With DFT-HSE06, we obtain for the (001) surface of PbFe2(AsO4)2(OH)2 (C2/m) (ending in half a plane of PbO2 over As, from the bulk band edges) a surface electron affinity χ of 4.39 eV. Calculations on Ca3Ga2O6(101) surface (I4/mmm) (top layer GaO, then O, from the bulk band edges) with DFT-r2SCAN yield a surface electron affinity χ of 2.86 eV. With DFT-PBEsol, we obtain for the (110) surface of Sc3In2Te6 (C2/m) (11.9 Å film) a surface electron affinity χ of 4.67 eV. Calculations on δ-Y4Zr3O12(0001) surface (8.8 Å film) with vdW-DF3-opt1 yield a surface electron affinity χ of 2.36 eV.